First-principles data

In₃Ga₂ (C2/c) was studied in r2SCAN, where its ε″ (interband, 3 eV) equals 8.7 and its ε″ (interband, 5 eV) equals 1.9.

NiTeSe (Cm) was studied in r2SCAN+rVV10, where its ε″ (interband, 0.5 eV) equals 48, its ε″ (interband, 0.75 eV) equals 34, its ε″ (interband, 1 eV) equals 43, its ε″ (interband, 1.25 eV) equals 37, its ε″ (interband, 1.5 eV) equals 29 and its ε″ (interband, 2 eV) equals 21.

Y6Ni13Al4 (Im-3m) was studied in r2SCAN, where its ε″ (interband, 0.5 eV) equals 82, its ε″ (interband, 0.75 eV) equals 55, its ε″ (interband, 1 eV) equals 46, its ε″ (interband, 1.25 eV) equals 25, its ε″ (interband, 1.5 eV) equals 30 and its ε″ (interband, 2 eV) equals 22.

Within r2SCAN, CaPtZn2Ge (Imm2) is found to have an ε″ (interband, 3 eV) of 7.6 and an ε″ (interband, 5 eV) of 6.9.

Within r2SCAN, ZrAuAl (P6₃mc) is found to have an ε″ (interband, 0.5 eV) of 1.8, an ε″ (interband, 0.75 eV) of 26, an ε″ (interband, 1 eV) of 30, an ε″ (interband, 1.25 eV) of 17, an ε″ (interband, 1.5 eV) of 25 and an ε″ (interband, 2 eV) of 24.

Within r2SCAN, In₆Ga₇ (R3̄m) is found to have an ε″ (interband, 3 eV) of 4.5 and an ε″ (interband, 5 eV) of 0.94.

HfFeCoSi₂ (I4̄m2) was studied in r2SCAN, where its ε″ (interband, 3 eV) equals 12 and its ε″ (interband, 5 eV) equals 8.4.

La₅PdAg₂ (Pbam) was studied in r2SCAN, where its ε″ (interband, 3 eV) equals 9.3 and its ε″ (interband, 5 eV) equals 5.9.